Computed values

At the r²SCAN level, hexagonal Ba₉Fe₃N₁₀ (P6₃/m, #176) shows a net moment of 0.00 μB per atom.
According to r²SCAN+rVV10, rhombohedral Ce₂(C₃H₂O₆)₃·6H₂O (R32, #155) has a net moment of 0.00 μB per atom.
According to PBE0, spherocobaltite (CoCO₃) (remark: in its own antiferromagnetic order) has a net moment of 0.00 μB per atom.
At the r²SCAN level, Sc2Mn2Si2C (C2/m) shows a net moment of 0.00 μB per atom.
At the r²SCAN+U level, trigonal Fr₃CaMn₂F₉ (P3̄m1, #164) shows a net moment of 0.00 μB per atom.
According to r²SCAN+rVV10, orthorhombic RbCu₂I₃ (Pnma, #62) has a net moment of 0.00 μB per atom.
Experiment gives Fe2C (ε) a saturation moment per atom of 1.15 μB. At the r²SCAN level, epsilon-Fe₂C (P3̄1m, #162) shows a net moment of 1.32 μB per atom.
At the r²SCAN+rVV10 level, trigonal RbNaNbCl₆ (P3̄1c, #163) shows a net moment of 0.11 μB per atom.
According to r²SCAN, trigonal Fe₂Co (P3̄m1, #164) has a net moment of 2.40 μB per atom.
At the GGA-PBEsol level, trigonal CaMgCo₂Si₂ (P3̄m1, #164) shows a net moment of 0.09 μB per atom.
According to HSE06+D3, monoclinic AgVOF₄ (P2₁/c, #14) has a net moment of 0.00 μB per atom.
At the r²SCAN+U+rVV10 level, trigonal CsSrVBr₆ (P312, #149) shows a net moment of 0.22 μB per atom.
According to HSE, orthorhombic KCrF₃ (Pnma, #62) has a net moment of 0.00 μB per atom.
At the r²SCAN level, Hf2FeAg (P4/mmm) shows a net moment of 0.00 μB per atom.
At the r²SCAN level, tetragonal Ca₂SnPF₃ (P4/nmm, #129) shows a net moment of 0.00 μB per atom.
According to r²SCAN, double perovskite Sc₂MnNiO₆ has a net moment of 0.50 μB per atom.